Calculated properties

Within LDA, Na2Li2SeTe (space group P4mm) is found to have a unit-cell volume (6 atoms) of 126.1 Å³.